DFT (r2SCAN) run on U2FeAl20 (I-42m) finished: energy of formation = -0.1 eV per atom
DFT (r2SCAN) run on FeCo3Ir4 (#139) finished: field gradient's asymmetry (Fe) = 0.00
r2SCAN+U run on GdYCr2O8 (#119) finished: electron density of states mass = 5.7 m_e, effective density of conduction states at 300 K = 3.4e+20 per cm³, distance to the next conduction band of its spin = 0.03 eV, distance to the conduction bottom of the other spin = 0.81 eV, hole mass = 4.4 m_e, hole density of states mass = 3.3 m_e
r2SCAN+rVV10 run on Y2In2BN5 (#166) finished: mean electron mass = 0.17 electron masses
r2SCAN+U run on SrCa7Mn8O21 (#1) finished: electrons per atom (filled shells, Mn 3d) = 4.9, band centre from the Fermi level (filled shells, Mn 3d) = -4.39 eV, electrons per atom (filled shells, O 2p) = 5.2, band centre from the Fermi level (filled shells, O 2p) = -3.55 eV
r2SCAN + SOC run on TlDySe2 (#166), holes in the valence band finished: Seebeck coefficient at 300 K (doping 1e+18 per cm³) = 336 μV/K, Seebeck coefficient at 300 K (doping 1e+19 per cm³) = 154 μV/K, Seebeck coefficient at 300 K (doping 1e+20 per cm³) = 45 μV/K
DFT (r2SCAN) run on (001)-oriented V3Ir2Pt surface (#123), V-terminated, with Ir, V and Ir beneath and, on the other side, Pt-terminated, with V beneath finished: mean surface energy = 2.68 J/m², mean tensile surface stress averaged over directions = 0.2 N/m
r2SCAN+rVV10 with HSE06 band edges run on h-BN, S substituting for N (S_N), in the growth that favours it most (remark: The perfect crystal gains by a distortion that a defect or a carrier set off in another calculation, so it is probably unstable at 0 K, and these numbers are for the undistorted form) finished: formation energy with Fermi level in mid gap = 2.59 eV
DFT (LDA) run on MoVS4 (#187) finished: density of states within about 0.2 eV of the Fermi level = 0.540 states/eV per atom, largest spin moment on one atom = 0.000 μB
PET-OMat-S (machine-learned potential) run on Hf3NbC2Si2 (#156) finished: shear modulus (Hill average) = 101.4 GPa, Young's modulus (Hill average) = 253.8 GPa, elastic constant C11 = 269.6 GPa, elastic constant C12 = 101.2 GPa, elastic constant C13 = 120.8 GPa, elastic constant C33 = 318.6 GPa
DFT (r2SCAN) run on LaYMgZn (#99) finished: permittivity at 633 nm (ε1) = -6.6, permittivity at 633 nm (ε2) = 20
TM run on AuZn2Ag (P4/mmm) finished: density of states within about 0.2 eV of the Fermi level = 0.240 states/eV per atom, mean Fermi velocity = 13.53 10⁵ m/s
r2SCAN+U run on NaU3O8 (#189) finished: electron density of states mass = 5.4 m_e, effective density of conduction states at 300 K = 3.2e+20 per cm³, distance to the next conduction band of its spin = 0.06 eV, hole mass = 11 m_e, hole density of states mass = 12 m_e, effective density of valence states at 300 K = 1e+21 per cm³
r2SCAN with HSE06 band edges run on MoO3 (#33), Mo monovacancy (V_Mo), in the growth that favours it most (remark: further charges may be stable) finished: formation energy with Fermi level at valence band top (charge +2) = 4.59 eV, formation energy with Fermi level at valence band top (charge +1) = 5.85 eV, formation energy with Fermi level at valence band top (charge 0) = 7.19 eV, formation energy with Fermi level at valence band top (charge -1) = 8.72 eV, formation energy with Fermi level at valence band top (charge -2) = 10.13 eV, formation energy with Fermi level at valence band top (charge -3) = 13.41 eV
r2SCAN+rVV10 run on CsEr6CI12 (#148) finished: bulk over shear modulus = 1.45, longitudinal sound speed = 2.65 km/s, transverse sound speed = 1.59 km/s, mean sound speed = 1.76 km/s, Debye temperature = 159 K, minimum lattice thermal conductivity = 0.30 W/(m K)
r2SCAN+rVV10 and r2SCAN run on SrAu2SiSe4 (#23) finished: strongest Raman line = 193 cm-1, strongest Raman line percent of area = 46, strongest Raman line efficiency = 3700 ×10⁻⁹ per cm per sr, total Raman efficiency = 7900 ×10⁻⁹ per cm per sr, mean electronic permittivity = 6.89